Computed values

Within HSE06, a nearest-neighbor Al_Hf–F_i pair in monoclinic HfO2 (remark: Al_Hf–F_i(0) can rearrange into a lower defect; Al_Hf–F_i can rearrange into a lower defect; the host may rearrange around Al_Hf(+1); F_i(+1) can rearrange into a lower defect; F_i can rearrange into a lower defect) is found to have a binding energy (positive means attraction) for Fermi level at the host's own trapped hole's level of 1.35 eV. La2PdSn3 [Cm] was studied in r2SCAN, where its elastic stiffness constant C46 equals -10.9 GPa. Within r2SCAN+rVV10, Pm-3m ScPt3(100) on Fd-3m MgIn2S4(100) is found to have a d_min (film–substrate) of 2.40 Å and an interfacial dipole shift of -1.39 eV. Al2Ru [P6_222, no. 180] was studied in r2SCAN, where its shear modulus of elasticity equals 114 GPa and its modulus of elasticity in tension equals 283 GPa. ZnBe2O3 [Cmc21] was studied in r2SCAN, where its magnetic moment per atom equals 0.00 Bohr magnetons per atom. Within HISS, CuScSe3Zn [Cm, no. 8] is found to have a volume per atom of 24.0 Å³/atom. Within r2SCAN+rVV10, TaOI2 [C2/m] (at 600 K) is found to have a cutoff frequency for 50% of the phonon heat transport of 64 cm⁻¹ and a cutoff frequency for 90% of the phonon heat transport of 238 cm⁻¹. BiCl6Na2Tl [R3, no. 146] was studied in r2SCAN+rVV10, where its volume per atom equals 28.2 Å³/atom. Within r2SCAN+U, FeO10P2Ti2 [P2_1/c, no. 14] (remark: without scattering by spins) is found to have a κL along a at 300 K (BTE, r2SCAN+U) of 3.71 W m⁻¹ K⁻¹, a lattice thermal conductivity along the b axis at 300 K (BTE, r2SCAN+U) of 3.79 W m⁻¹ K⁻¹, a κL along c at 300 K (r2SCAN+U, phonon BTE) of 2.94 W m⁻¹ K⁻¹, a largest principal value of the r2SCAN+U BTE lattice thermal conductivity tensor at 300 K of 4.38 W m⁻¹ K⁻¹ and an average lattice thermal conductivity of the isotopically pure crystal at 300 K (BTE, r2SCAN+U) of 3.69 W m⁻¹ K⁻¹. C12H12Cl2N2Zn [P2_1/m, no. 11] was studied in r2SCAN+rVV10, where its per-atom electron population of the occupied N(2p) states equals 3.7, its centroid of the occupied N 2p PDOS (E_VBM = 0) equals -4.44 eV, its per-atom electron population of the occupied H(1s) states equals 0.7, its centroid of the occupied H 1s PDOS (E_VBM = 0) equals -4.97 eV, its per-atom electron population of the occupied Zn(3d) states equals 10 and its centroid of the occupied Zn 3d PDOS (E_VBM = 0) equals -4.75 eV. HfP4Zr3 [P-6m2, no. 187] (P-6m2-type order, 15% pairs of dissimilar atoms) was studied in PBEsol, where its E_f equals -1.47 eV atom⁻¹. BeFe2Ti3 [P4/mmm, no. 123] was studied in r2SCAN, where its product of resistivity and electron mean free path along the least favourable axis equals 50.5 ×10⁻¹⁶ Ω m².